DFT results

According to r2SCAN, CaRhF5 (C2/c) has a cell volume V of 413.6 Å³ and a number of atoms in the cell of 28.